DFT results

When Ni2InSbO6 (R3) is calculated with r2SCAN meta-GGA, the computed minimum direct energy gap is 1.42 eV.